Compound  Symmetry  System  Method  Remark  Result
EuN₂H₁₄B₂  Pbcn  -  r2SCAN+rVV10  -  ΔE_hull 0.0 meV atom⁻¹; E_coh 3.44 eV per atom; theoretical density 2.15 g/cc
skutterudite Ir₂Sn₃Se₃  -  at T = 300 K  r2SCAN  -  phonon frequency below which 50% of the heat is carried for a grain size of 100 nm 50 cm-1; phonon frequency below which 90% of the heat is carried for a grain size of 100 nm 100 cm-1
ULiCsCl₅  C2/c  -  r2SCAN+U  -  N_v at 300 K 1e+21 cm^-3; valence-band separation E_v1 − E_v2 within the VBM spin channel 0.00 eV
NiYTe₂  P2/m  -  r2SCAN+rVV10  -  orbital-resolved DOS at E_F for Y 4d (eV⁻¹ per Y atom) 0.22; orbital-resolved DOS at E_F for Ni 3d (eV⁻¹ per Ni atom) 0.83; orbital-resolved DOS at E_F for Te 5s (eV⁻¹ per Te atom) 0.014; orbital-resolved DOS at E_F for Te 5p (eV⁻¹ per Te atom) 0.27
Ti2Rh3Zn  P-3m1  -  r2SCAN  -  Im ε_inter at ħω = 0.5 eV 48; Im ε_inter at ħω = 0.75 eV 28; Im ε_inter at ħω = 1 eV 27; Im ε_inter at ħω = 1.25 eV 26; Im ε_inter at ħω = 1.5 eV 27; Im ε_inter at ħω = 2 eV 19
Mg₂Si₂AsP₃  C2  Pm_Mg defect  r2SCAN with HSE06 band edges  4f levels left out  trap level E_t − E_v (+/0) 1.89 eV; trap depth E_c − E_t (+/0) 0.05 eV
VTiZnLiN₄  I4̄  -  r2SCAN  -  cell volume per atom 11.5 Å3/atom
ZnHgS₂  Pmc2₁  -  r2SCAN  signs depend on the cell's orientation  r33 -6.96 pm/V; r23 5.18 pm/V; r51 4.32 pm/V; r42 2.76 pm/V; r13 2.08 pm/V
C10H11NO4  P-1  -  r2SCAN+rVV10  -  C44 13.3 GPa; C55 11.2 GPa; C66 8.8 GPa; C14 -5.6 GPa; C15 3.9 GPa; C16 -6.8 GPa
TaMg₂N₃  Cmc2₁  -  r2SCAN  signs depend on the cell's orientation  second-harmonic generation coefficient d33 8.37 pm/V; second-harmonic generation coefficient d32 -3.59 pm/V; second-harmonic generation coefficient d31 -2.81 pm/V
Al₁₆Ir₉La₂  Immm  -  r2SCAN  -  plasma frequency 3.64 eV; root-mean-square Fermi velocity 5.21 ×10⁵ m/s; ρ·λ 20.1 ×10⁻¹⁶ Ω m²; plasma frequency along the direction where it is lowest 1.74 eV; maximum plasma frequency 5.49 eV; product of bulk resistivity and mean free path (ρ_0λ) along the optimal axis 9.17 ×10⁻¹⁶ Ω m²
Be₄MgSe₅  I4̄  temperature: 300  r2SCAN  -  lattice thermal conductivity along the most conductive direction at 300 K (BTE, r2SCAN) 28.44 W/m·K; isotopically pure average lattice thermal conductivity at 300 K (r2SCAN, BTE) 33.97 W/m·K; 4-phonon to total scattering rate ratio for heat-carrying modes (phonon BTE, r2SCAN, 300 K) 5.6 %; phonon mean free path at which the normalized cumulative κ_L reaches 0.5 (BTE with r2SCAN, T = 300 K) 179.9 nm; lattice thermal conductivity κ_a at 300 K from r2SCAN BTE calculations 28.12 W/m·K; lattice thermal cond. κ_latt ∥ b (T = 300 K, r2SCAN, Boltzmann eq.) 28.12 W/m·K
Ta₃Ca₂FrO₁₀  P4/mmm  -  r2SCAN  -  nearest-neighbour Ta–O distance 1.78 Å; nearest-neighbour Ca–O distance 2.49 Å; nearest-neighbour Fr–O distance 3.25 Å
Hf2BiN  R3m  -  r2SCAN  -  ΔH_f -0.90 eV per atom
Nb4RhPt3  C2/m  -  r2SCAN  -  computed band-gap energy (incl. SOC) 0.00 eV
CoF₂·2H₂O  P1̄  -  r2SCAN+U+rVV10 shifted to the HSE06 gap  -  lowest photon energy with direct absorption coefficient α_dir ≥ 1 μm⁻¹ 5.26 eV; computed excess of the optical onset over the energy gap 0.16 eV; lowest photon energy with direct absorption coefficient α_dir ≥ 10 μm⁻¹ 7.37 eV; absorption coefficient at 589 nm from direct transitions 0.00 per μm; maximum theoretical PV efficiency for a 0.5-micrometer-thick absorber (direct absorption only) 0.0 %
ScMnSb2  P4/nmm  -  r2SCAN  -  Fermi-level density of states g(E_F) in the presence of SOC 0.26 per eV per atom
CuHoCaSe₃  Cmcm  -  r2SCAN  -  avg. Bader charge (Ca) 1.53 e; avg. Bader charge (Ho) 1.87 e; avg. Bader charge (Cu) 0.27 e; avg. Bader charge (Se) -1.22 e
Y2MnCuC  P4/mmm  -  r2SCAN + spin-orbit coupling  -  magnetic anisotropy constant K -0.15 MJ/m³; MCA energy -0.090 meV per magnetic atom
AgReF₆  R3̄  -  r2SCAN  doubtful  max. atomic spin moment m_s 1.191 μ_B
SnIn₂S  I4̄2d  -  LDA  -  ω_max(Γ) of the simulation cell 238.5 cm-1
YAg3  Pmmn  -  r2SCAN  -  smallest silver–silver separation d_min 2.89 Å; nearest-neighbour Y–Ag distance 3.01 Å
AuSn2Bi3  Cc  -  r2SCAN  -  N(E) within ~0.4 eV of E_F 0.224 states/eV per atom; ω_max(Γ) of the simulation cell 149.3 cm-1
RhSbTe  P2₁/c  -  r2SCAN  -  C_abs/V of a small sphere in water (400–700 nm) 7.9 μm²/μm³; C_abs/V of a small sphere in water (700–1350 nm) 1.6 μm²/μm³
Mn₆WSc₂  I4₁/amd  -  r2SCAN  -  site magnetic moment (max.) 3.17 μ_B; spontaneous magnetization 0.00 T; modulus of the electron spin polarization P(E_F) 0.00 %
Zn3TeS2  Cc  -  GW (G0W0@r2SCAN)  -  computed band-gap energy 2.89 eV
CrCsTe₂  R3m  -  r2SCAN+rVV10 shifted to the HSE06 gap  -  computed excess of the optical onset over the energy gap 0.62 eV; lowest photon energy with direct absorption coefficient α_dir ≥ 10 μm⁻¹ 1.72 eV; absorption coefficient at 589 nm from direct transitions 29 per μm; maximum theoretical PV efficiency for a 0.5-micrometer-thick absorber (direct absorption only) 15.9 %
Ba₀.₅Pb₀.₅Sn₀.₅Ge₀.₅O₃/LaInO₃ interface on a (001) LaScO₃ substrate  -  -  a dielectric-dependent hybrid + spin-orbit coupling  this method failed a lab check: barrier for electrons  electron barrier from the first layer into the second layer 3.249 eV
C₃₀H₂₂Cl₄CuN₈O₄  P1̄  -  r2SCAN+rVV10  -  ΔE_hull 329 meV atom⁻¹; E_coh 5.05 eV per atom; theoretical density 1.76 g/cc
InCu₂Sr₂  C2/c  -  r2SCAN  -  plasma frequency 3.00 eV; root-mean-square Fermi velocity 3.53 ×10⁵ m/s; ρ·λ 21.4 ×10⁻¹⁶ Ω m²; plasma frequency along the direction where it is lowest 2.75 eV; maximum plasma frequency 3.43 eV; product of bulk resistivity and mean free path (ρ_0λ) along the optimal axis 17.7 ×10⁻¹⁶ Ω m²
Zn₃Ag₂Sc₃  P6̄2m  -  r2SCAN  -  N(E) within ~0.2 eV of E_F 0.803 states/eV per atom
GaB₂P₃  Imm2  -  PET-MAD-S 1.6 (machine-learned potential)  without LO-TO splitting  top zone-centre optical mode 728 cm-1